We ran r²SCAN on Nb8Co2RhSb4 [I-42m] and found that its quadrupole coupling size (Co) is 7.71 MHz, its highest NQR line (Co) is 1.61 MHz, its field gradient Vzz (Rh) is -4.61 ×10²¹ V/m², its field gradient's asymmetry (Rh) is 0.00, its field gradient Vzz (Sb) is 6.33 ×10²¹ V/m² and its field gradient's asymmetry (Sb) is 0.02.

When PS5Sc6 [C2/m, no. 12] is calculated with r²SCAN, the electrons per atom (filled shells, Sc 3d) is 1.9, the band centre from the Fermi level (filled shells, Sc 3d) is -3.60 eV, the electrons per atom (filled shells, P 3p) is 4.0, the band centre from the Fermi level (filled shells, P 3p) is -3.87 eV, the electrons per atom (filled shells, S 3p) is 4.8 and the band centre from the Fermi level (filled shells, S 3p) is -5.50 eV.

We ran r2SCAN+U+rVV10 on ordered Rb0.5Na0.5FeBr4 [C2/m, no. 12] and found that its distance to the next valence band of its spin is 0.03 eV.

We ran r2SCAN+rVV10 with HSE06 band edges on hexagonal Mg(0001) on an orthorhombic BaSiN2(010) substrate (remark: this method failed a lab check: a barrier's change between two metals on one substrate) and found that its electron barrier is 3.67 eV and its hole barrier is 0.466 eV.

When L12 AgAu3 is calculated with r²SCAN, the volume is 17.4 Å³/atom.

We ran r²SCAN on Ag7S2ClF2 [Imm2] and found that its nearest neighbours (Ag–S) is 2.43 Å, its nearest neighbours (Ag–F) is 2.46 Å and its nearest neighbours (Ag–Cl) is 3.09 Å.

We ran r²SCAN on Sc2TiN3 [Cmmm] and found that its bulk modulus is 237 GPa.

When non-crystalline Si0.94Zr0.06O1.26N0.49 is calculated with r2SCAN+rVV10 (remark: a learned potential made the glass), the harmonic heat capacity (100 K) is 0.218 J/(g K), the harmonic heat capacity (150 K) is 0.360 J/(g K), the harmonic heat capacity (200 K) is 0.485 J/(g K), the harmonic heat capacity (250 K) is 0.592 J/(g K), the harmonic heat capacity (300 K) is 0.682 J/(g K) and the harmonic heat capacity (400 K) is 0.819 J/(g K).

When CdZn5STe2Se3 [Cm] is calculated with r²SCAN, the energy of formation is -0.73 eV/atom.

When ClLuMoO4 [P-1, no. 2] is calculated with GW (G₀W₀@r2SCAN), the calculated least direct gap is 5.77 eV, the quasiparticle weight at valence top is 0.78, the quasiparticle weight at conduction bottom is 0.79, the calculated band gap with spin-orbit coupling is 5.63 eV and the calculated least direct gap with spin-orbit coupling is 5.76 eV.

We ran r²SCAN on Mg4O9Sb2 [P-3c1, no. 165] (remark: without LO-TO splitting) and found that its top optical phonon is 737 cm-1.

We ran r²SCAN on Co5Ir [Amm2] and found that its density is 11.8 g/cm³.